DFT results

Crystal, Space group, Case, Functional, Remark, Result
Ce2Cs2Se6V, "C2/m, monoclinic", -, r²SCAN+rVV10 shifted to the HSE06 gap, -, "index of refraction at 589 nm along a principal axis tilted 7° from a 2.84; n (E ∥ b, λ = 589 nm) 2.90; 589 nm index of refraction with vibration direction nearly normal to (001) 2.69"
HfRh3Zn2, "P-3m1, trigonal", -, DFT-r2SCAN, -, density of states at the Fermi level 0.28 per eV per atom
Al2OSi, "I-42d, tetragonal", electrons in the conduction band, r²SCAN with spin–orbit coupling, "The undoped crystal's own electrons and holes change the coefficient by 10 μV/K or more up to 10²⁰ per cm³ at 300 K, up to 10²⁰ at 600 K and up to 10²⁰ at 900 K, and the second set's often at heavier doping and lower temperature too. Those values, of which some even have their sign reversed, hang on the overlap, and on giving electrons and holes the same relaxation time. r2SCAN can close a real gap. HSE06 gives these bands no gap", peak relaxation-time-normalized power factor at room temperature 1.7 ×10¹⁰ W/(m K² s); peak relaxation-time-normalized power factor at 600 K 5.6 ×10¹⁰ W/(m K² s); peak relaxation-time-normalized power factor at 900 K 12 ×10¹⁰ W/(m K² s)
Ca2NiPdZn, "Imm2, orthorhombic", "(001) biaxial strain, ε = +1.5%", DFT-PBEsol, -, volume per atom 19.9 Å³/atom
MgCr2Ir3, P4/mmm, -, DFT-r2SCAN, -, C_abs/V of a small sphere in water (400–700 nm) 11 μm²/μm³; C_abs/V of a small sphere in water (700–1350 nm) 3.1 μm²/μm³
AuBaSe2, "P4mm, tetragonal", -, r²SCAN+rVV10, -, density of states at the Fermi level 0.18 per eV per atom
(21-31) As4Cu6Sr surface, "P-6m2, hexagonal", -, DFT-r2SCAN, -, E_surf 0.45 J m⁻²
C3MoTi2W, "Cm, monoclinic", -, DFT-r2SCAN, -, closest W–C contact distance 2.09 Å; closest Mo–C contact distance 2.10 Å; closest Ti–C contact distance 2.10 Å
Au4CaMg2Zn, "R-3m, rhombohedral", -, DFT-r2SCAN, -, C_abs/V of a small sphere in water (400–700 nm) 15 μm²/μm³; C_abs/V of a small sphere in water (700–1350 nm) 3.0 μm²/μm³
Br4Li2Mn, "Cmmm, orthorhombic", -, r²SCAN+U, -, V_zz(Li) 0.00 ×10²¹ V/m²; V_zz(Mn) 0.32 ×10²¹ V/m²; Mn-site field-gradient asymmetry parameter 0.02; magnitude of e²qQ/h at the Mn site 2.55 MHz; position of the highest-frequency peak in the manganese NQR spectrum 0.764 MHz
Cl6MgRbV, "C2, monoclinic", -, r²SCAN+U+rVV10, -, Curie-Weiss temperature θ_CW -0.49 K
AgCdF6Rb2, "I4/mmm, tetragonal", -, DFT-r2SCAN, -, volume per atom 17.2 Å³/atom